Computed values

r2SCAN gives SrPdAgGe2 in I-4m2 an energy above hull (E_hull) of 31 meV/atom, a cohesive energy of 3.82 eV per atom, a N(EF) of 0.43 per eV per atom, a Sommerfeld parameter γ from the bare DOS at EF of 5.10 mJ/(mol K²) and a calculated density of 7.22 g cm⁻³.